- Zr₃BaSe₆ (P2₁/m, monoclinic): r2SCAN+rVV10 cell volume 512.0 Å³, number of formula units Z 2
- Au₂Sc (Fd3̄m, cubic): PBE unit cell volume 474.6 Å³, number of atoms in the cell 24
- NbTiC₂ (P4/mmm, tetragonal): PBEsol volume of the conventional unit cell (Z = 1) 42.00 Å³
- RbTiH4 (P-4m2): r2SCAN unit cell volume (6 atoms) 85.20 Å³
- RuCu₂O₅ (P1̄, triclinic): r2SCAN unit cell volume 163.8 Å³, number of atoms in the cell 16
- Na3BP2 (C2/c): r2SCAN+rVV10 volume of the unit cell (24 atoms) 533.8 Å³, volume per atom 22.24 Å³
- ScGaN2 (P1): TM conventional cell volume 155.7 Å³, number of formula units Z 3
- Al₂GaAs₃ (P3m1, trigonal): RPBE unit cell volume (Z = 1) 145.7 Å³
- Ag4Sn2S2Te3Se (P1): r2SCAN cell volume V (12 atoms) 351.1 Å³
- beta-SrBr2 (Fm-3m): r2SCAN+rVV10 unit cell volume 397.4 Å³, number of atoms in the cell 12, volume per atom 33.12 Å³
- Ta₂ScLuO₈ (P2, monoclinic): MACE-MPA-0+D3(BJ) (machine-learned potential) unit cell volume (12 atoms) 145.1 Å³
- NiSnP2S6 (R3): r2SCAN+rVV10 conventional cell volume (hexagonal axes) 643.8 Å³, number of atoms in the cell 30
- Zr₃Al (P6̄m2, hexagonal): HISS+SOC conventional cell volume (4 atoms) 88.82 Å³
- zinc-blende germanium carbide: optB86b-vdW unit cell volume 96.42 Å³, number of formula units Z 4
- KRbU2O6 (Fm-3m): LDA+U unit cell volume 629.0 Å³, number of formula units Z 4
- ordered Cd₀.₇₅Hg₀.₂₅Se₀.₇₅S₀.₂₅ (Amm2, orthorhombic): MS2 conventional cell volume (16 atoms) 448.4 Å³, volume per atom 28.03 Å³